{"formula": "CsTaB2O6", "sg": "No. 31", "xc": "r2SCAN with HSE06 band edges", "remark": "only lower bounds", "p-type limit of EF − EV [eV]": 1.58, "depth of the n-type pinning level below EC [eV]": 0.21}
{"formula": "magnesite (magnesium carbonate)", "xc": "r2SCAN with HSE06 band edges", "remark": "only lower bounds", "p-type limit of EF − EV [eV]": 0.53, "depth of the n-type pinning level below EC [eV]": 1.86}
{"formula": "quartz-type BAsO4", "sg": "P3121", "xc": "r2SCAN with HSE06 band edges", "remark": "only lower bounds", "p-type limit of EF − EV [eV]": 1.66}
{"formula": "BaAgSF", "sg": "P4/nmm", "xc": "r2SCAN with HSE06 band edges", "p-type limit of EF − EV [eV]": -0.24, "depth of the n-type pinning level below EC [eV]": 1.09}